Computed values

Crystal, Space group, Case, Theory, Remark, Result
PtIr₂La₅, "Cmcm, No. 63", -, r²SCAN, -, energy above the ground-state hull 71 meV per atom; E_coh per atom 5.71 eV atom⁻¹; total DOS at the Fermi energy 0.64 per eV per atom; unrenormalized Sommerfeld coefficient γ0 12.00 mJ/(mol K²); volumetric mass density 7.69 g/cm³; SOC-corrected formation energy -0.728 eV atom⁻¹
Ti₂YGe₄, "Immm, No. 71", on the lattice of YSc2Ge4, PBEsol+DMFT, -, linear specific heat coefficient γ 13.048 mJ/(mol K²)
ZnSb₄O₉, "P2/c, No. 13", -, "r2SCAN, quasi-harmonic to first order, at constant pressure, with the electrons' part, if any", -, Cp(300 K) from r2SCAN 272 J/(mol K)
NiB (nickel monoboride), "C2/m, No. 12", -, PBEsol+DMFT, -, linear specific heat coefficient γ 0.822 mJ/(mol K²)
(001)-oriented VTiGe surface, "P4/nmm, No. 129", 14.0 Å film, PBEsol+DMFT, -, linear specific heat coefficient γ 19.713 mJ/(mol K²)
Pa2CoC2, I4/mmm, -, r²SCAN, -, energy above the ground-state hull 0.0 meV per atom; E_coh per atom 7.02 eV atom⁻¹; total DOS at the Fermi energy 0.51 per eV per atom; unrenormalized Sommerfeld coefficient γ0 6.00 mJ/(mol K²); volumetric mass density 11.73 g/cm³; SOC-corrected formation energy -0.516 eV atom⁻¹
non-crystalline Ta-Ga-Ti-Si-O (cation ratio Ta:Ga:Ti:Si = 38:26:22:14), -, -, r2SCAN+rVV10, a learned potential made the glass, phonon contribution to the entropy at 300 K 2.25 k_B per atom; zero-point energy (ZPE) 77.1 meV per atom
Al₃Zr₅N, "P6₃/mcm, No. 193", -, r²SCAN, -, constant-volume heat capacity at 50 K 44.1 J/(mol K); constant-volume heat capacity at 100 K 112.5 J/(mol K); constant-volume heat capacity at 200 K 178.2 J/(mol K); constant-volume heat capacity at 298 K 200.7 J/(mol K); constant-volume heat capacity at 600 K 217.8 J/(mol K); constant-volume heat capacity at 1000 K 222.3 J/(mol K)